## Sr9C28O6 [P312]
r2SCAN+rVV10 results
barrier to sliding: 0.85 meV/Å²
barrier to sliding, at the harder gap if there are two: 0.85 meV/Å²

## NbTeSe [R3m]
r2SCAN+rVV10 results
barrier to sliding: 2.52 meV/Å²
barrier to sliding, at the harder gap if there are two: 2.52 meV/Å²

## Ta2NbS6 [C2/m]
r2SCAN+D4 results
barrier to sliding: 2.18 meV/Å²
barrier to sliding, at the harder gap if there are two: 2.18 meV/Å²

## SbSeBr [P321]
r2SCAN+D4 results
barrier to sliding: 0.26 meV/Å²
barrier to sliding, at the harder gap if there are two: 0.38 meV/Å²

## TiTaSe4 [P2/m]
r2SCAN+D4 results
barrier to sliding: 2.18 meV/Å²
barrier to sliding, at the harder gap if there are two: 2.18 meV/Å²

## CoMnO4 [Pmc21]
r2SCAN+U+rVV10 results
barrier to sliding: 1.79 meV/Å²

## La4Ir2Te [R-3m]
r2SCAN+D4 results
barrier to sliding: 4.23 meV/Å²
barrier to sliding, at the harder gap if there are two: 4.23 meV/Å²

## 3R-WS2 [R3m]
vdW-DF3-opt2 results
barrier to sliding: 1.98 meV/Å²

## V2OF8 [C2/c]
r2SCAN+U+rVV10 results
barrier to sliding: 1.47 meV/Å²

## Sc6NbTe7I7 [P321]
r2SCAN+D4 results
barrier to sliding: 0.16 meV/Å²
barrier to sliding, at the harder gap if there are two: 0.20 meV/Å²

## copper(II) trifluoromethanesulfonate [P-1]
r2SCAN+U+rVV10 results
barrier to sliding: 1.50 meV/Å²
barrier to sliding, at the harder gap if there are two: 1.50 meV/Å²

## In3Se4 [R-3m]
vdW-DF3-opt2 results
barrier to sliding: 2.03 meV/Å²
barrier to sliding, at the harder gap if there are two: 2.03 meV/Å²

## La4Sn2I3 [P-3m1]
optB86b-vdW results
barrier to sliding: 1.40 meV/Å²
barrier to sliding, at the harder gap if there are two: 1.40 meV/Å²

## Mn7Sb10O18Br8 [P-1]
r2SCAN+U+rVV10 results
barrier to sliding: 6.96 meV/Å²